First-principles data

Formula & Space group & Case & Method & Remark & Result \\
\hline
SrLa4ON4 & I4/m & electrons & r2SCAN + SOC & The undoped crystal's own electrons and holes change the coefficient by 10 μV/K or more up to 10¹⁸ per cm³ at 600 K and up to 10¹⁹ at 900 K, and the second set's often at heavier doping and lower temperature too. Those values hang on the gap, and on giving electrons and holes the same relaxation time. r2SCAN usually makes a gap too narrow. HSE06 gives these bands a gap of 1.31 eV & peak τ-scaled power factor σS²/τ at 300 K 11 ×10¹⁰ W/(m K² s); peak τ-scaled power factor σS²/τ at 600 K 31 ×10¹⁰ W/(m K² s); peak τ-scaled power factor σS²/τ at 900 K 51 ×10¹⁰ W/(m K² s) \\
c-TiS$_{2}$ & - & conduction electrons & HSE06 + SOC & - & maximum power factor divided by relaxation time at 600 K with a Seebeck coefficient magnitude of at least 100 μV/K 11 ×10¹⁰ W/(m K² s); maximum power factor divided by relaxation time at 900 K with a Seebeck coefficient magnitude of at least 100 μV/K 23 ×10¹⁰ W/(m K² s) \\
SrSi$_{7}$N$_{10}$ & Pc & conduction electrons & HSE06 + SOC & - & peak τ-scaled power factor σS²/τ at 300 K 2.8 ×10¹⁰ W/(m K² s); peak τ-scaled power factor σS²/τ at 600 K 7.2 ×10¹⁰ W/(m K² s); peak τ-scaled power factor σS²/τ at 900 K 12 ×10¹⁰ W/(m K² s) \\
Bi3ScO6 & R-3 & electrons & r2SCAN + SOC & - & peak τ-scaled power factor σS²/τ at 300 K 7.2 ×10¹⁰ W/(m K² s); peak τ-scaled power factor σS²/τ at 600 K 14 ×10¹⁰ W/(m K² s); peak τ-scaled power factor σS²/τ at 900 K 18 ×10¹⁰ W/(m K² s) \\